DFT results

WC predicts that rock-salt InN has a unit cell volume (Z = 4) of 102.3 Å³. DFT-PBEsol predicts that cubic ZnS has a unit cell volume (Z = 4) of 153.6 Å³ and a volume per atom of 19.20 Å³. LAK gives CaCu5-type Ni5La (remark: doubtful) a unit cell volume (6 atoms) of 89.72 Å³. EAM (force field) gives Ni5PtFe2 [P4/mmm, no. 123] a unit cell volume of 90.42 Å³, a number of formula units Z of 1 and a volume per atom of 11.30 Å³.